r2SCAN meta-GGA gives TiRu2O6 [Pbcn] a conventional cell volume (36 atoms) of 374.0 Å³. DFT (PBE) predicts that Cu3S4 [P-4] has a conventional cell volume (7 atoms) of 131.8 Å³. SOGGA11 gives CdHg3ZnTe5 [R3m] a conventional cell volume (hexagonal axes) of 1112 Å³ and a number of formula units Z of 3. r2SCAN meta-GGA predicts that NiPt6Mn [P4/mmm] (remark: doubtful) has a conventional cell volume of 117.3 Å³, a number of formula units Z of 1 and a volume per atom of 14.66 Å³. DFT (PBEsol) predicts that IrCu2Ti [Fm-3m] has a conventional cell volume of 208.4 Å³, a number of formula units Z of 4 and a volume per atom of 13.02 Å³. r2SCAN meta-GGA predicts that Ac2CdRuO6 [P21/c] has a conventional cell volume (20 atoms) of 284.8 Å³ and a volume per atom of 14.24 Å³. MS2 predicts that Au4KCs3 [Im-3m] has a conventional cell volume (16 atoms) of 589.3 Å³. r2SCAN+rVV10 predicts that HgCs6S4 [P6_3mc] has a conventional cell volume (Z = 2) of 825.0 Å³. PBE+D3(BJ) predicts that Janus SnSSe [P3m1] (remark: doubtful) has a conventional cell volume (3 atoms) of 72.10 Å³. DFT (PBEsol) gives WAlSe4 [C2/m] a conventional cell volume (Z = 4) of 497.0 Å³ and a volume per atom of 20.71 Å³. r2SCAN meta-GGA predicts that majindeite (Mo3Mg2O8) has a conventional cell volume of 284.4 Å³ and a number of formula units Z of 2. rev-vdW-DF2 gives TaPtCl6 [C2/m] a conventional cell volume (16 atoms) of 392.7 Å³.